Simulation summary

Task: estimate the r²SCAN result for monoclinic Nb10PdPt in C2/m, #12.
Answer: mean distance d_avg of the 14 nearest atoms from the Nb site 3.018 angstrom